Simulation summary

Compound	Space group	Functional	Result
alpha-quartz-type GaAsO₄	P3₁21	r²SCAN+rVV10	conduction-band density of states effective mass 0.42 m_0; hole DOS mass 26.26 m_0; smallest splitting between the lowest and next conduction bands near the conduction band minimum 1.36 eV; electron effective mass in the lightest direction 0.39 m_0; electron effective mass in the heaviest direction 0.44 m_0; magnitude of the exchange splitting of the conduction band edge 0.00 eV
InPS4	I-4	a calculation of effective masses (r²SCAN on HSE06's structure, without spin-orbit coupling)	conduction-band density of states effective mass 0.84 m_0; hole DOS mass 1.72 m_0; average hole effective mass 1.11 m_0; smallest splitting between the lowest and next conduction bands near the conduction band minimum 0.50 eV; electron effective mass in the lightest direction 0.66 m_0; electron effective mass in the heaviest direction 0.73 m_0